monoclinic V2W2Cr (No. 12) / r²SCAN / unscreened plasma energy of free electrons: 5.20 eV / least unscreened plasma energy over polarisations: 5.01 eV / lowest plasmon: 11.01 eV / sunlight absorbed by an opaque piece: 35 % / daylight through a 10 nm film: 15 % / width of hyperbolic range: 0.00 eV
L12 TiIr3 (No. 221), (001) in-plane biaxial strain of +2%, no out-of-plane cell relaxation / GGA-PBEsol / lowest optical phonon at the zone centre (negative if imaginary): 119.6 cm⁻¹
cubic Nb3Ru (No. 225) / r²SCAN / electron-phonon coupling constant λ: 0.298 / electrons' mean free path at 300 K: 11.43 nm
cubic ordered Cd0.875Zn0.125Te (No. 216) / r2SCAN+rVV10 / highest mode slope: 7.9 cm-1/GPa / highest mode Gruneisen parameter: 2.20 / least Gruneisen parameter of modes from 50 cm-1: 0.5 / bulk modulus: 44 GPa
zinc-blende Si0.5Ge0.5 (No. 216), P substitutional on Si (P_Si), ordered alloy / HSE06 (remark: P_Si(+1) can rearrange into a lower defect) / net spin moment (charge +1): 0 μB
orthorhombic BaLa2H8 (No. 71) / r²SCAN / electron density of states mass: 3.4 m_e / effective density of conduction states at 300 K: 1.6e+20 per cm³ / distance to the next conduction band: 1.06 eV / hole mass: 0.61 m_e / hole density of states mass: 1.1 m_e / effective density of valence states at 300 K: 2.7e+19 per cm³
trigonal CsPbAsCl6 (No. 149) / r2SCAN+rVV10 / energy above hull: 119 meV/atom / cohesive energy: 2.98 eV/atom / density: 3.26 g/cm³ / formation energy with spin-orbit coupling: -1.301 eV/atom
YFe3Si2 (P63/mmc) / r²SCAN / colour CIELAB (L*): 77 / colour CIELAB (a*): 2 / colour CIELAB (b*): 6 / colour CIELAB (C*): 7
Sc2MnCuIn4 (Amm2) / LDA / net moment: 0.30 μB per atom
orthorhombic Y2Al3Si4 (No. 64) / r²SCAN / energy of formation: -0.38 eV per atom
monoclinic TiGeTe6 (No. 12), (40-1) surface plane, terminated by Te over half a plane of Te, Te, half a plane of Te and Te, from the bulk band edges / r2SCAN+rVV10 / surface ionization energy: 4.91 eV
orthorhombic MnAu5 (No. 65) / r²SCAN / net moment: 0.75 μB per atom
amorphous As40Se40Te20 / r2SCAN+rVV10 (remark: a learned potential made the glass) / density: 4.79 g/cm³
tetragonal B3N2P (No. 119) / GGA-PBEsol / lowest optical phonon at the zone centre (negative if imaginary): 349.0 cm⁻¹ / mean electronic relative permittivity: 7.927 / mean lattice thermal conductivity at 300 K: 195.9 W/(m K) / lattice thermal conductivity across the c axis at 300 K: 220.0 W/(m K) / mean lattice thermal conductivity at 300 K with a single isotope of each element: 215.2 W/(m K) / long-wavelength refractive index (mean over directions): 2.816
zircon-type ScVO4 (No. 141), Mg substitutional on Sc (Mg_Sc) / the study of a defect in HSE06 (with r2SCAN's lattice and size correction) / defect's donor level by HSE06, below the conduction-band bottom: 3.17 eV / defect's acceptor level by HSE06, above the valence-band top: 1.07 eV / defect's deepest level by HSE06, from the nearer band edge: 1.07 eV
B19 TiPt, (101) surface plane, terminated by Ti over Pt / r²SCAN / outer atoms move out from slab middle (Ti): -0.32 Å